Simulation summary

CrGeO4 (I41md)
functional: PBEsol+DMFT
maximum long-time d-shell magnetic moment in the paramagnetic phase: 1.995 Bohr magnetons
maximum instantaneous local moment of a d shell: 2.360 Bohr magnetons

NiTeO4 (P21/c), point defect S(O) (next to 2 Ni and 1 Te), sublattice concentration 1/24
functional: PBEsol+DMFT
maximum long-time d-shell magnetic moment in the paramagnetic phase: 1.871 Bohr magnetons
maximum instantaneous local moment of a d shell: 1.910 Bohr magnetons

V2Ag5 (I4/mmm)
functional: PBEsol+DMFT
maximum long-time d-shell magnetic moment in the paramagnetic phase: 0.554 Bohr magnetons
maximum instantaneous local moment of a d shell: 2.054 Bohr magnetons
quasiparticle mass enhancement: 1.454

Ni3Fe (P63/mmc), (0001) surface, 4.0 Å film
functional: PBEsol+DMFT
maximum long-time d-shell magnetic moment in the paramagnetic phase: 2.717 Bohr magnetons
maximum instantaneous local moment of a d shell: 2.871 Bohr magnetons

CrFe4Pd (F-43m)
functional: PBEsol+DMFT
maximum long-time d-shell magnetic moment in the paramagnetic phase: 4.078 Bohr magnetons
maximum instantaneous local moment of a d shell: 4.216 Bohr magnetons

WVS3Te (P3m1)
functional: PBEsol+DMFT
maximum long-time d-shell magnetic moment in the paramagnetic phase: 0.731 Bohr magnetons
maximum instantaneous local moment of a d shell: 1.952 Bohr magnetons
quasiparticle mass enhancement: 1.664

Na2LiNiH6 (Fm-3m)
functional: PBEsol+DMFT
maximum long-time d-shell magnetic moment in the paramagnetic phase: 0.135 Bohr magnetons
maximum instantaneous local moment of a d shell: 1.006 Bohr magnetons
quasiparticle mass enhancement: 1.152

CrB-type vanadium monoboride
functional: PBEsol+DMFT
maximum long-time d-shell magnetic moment in the paramagnetic phase: 0.060 Bohr magnetons
maximum instantaneous local moment of a d shell: 1.765 Bohr magnetons
quasiparticle mass enhancement: 1.178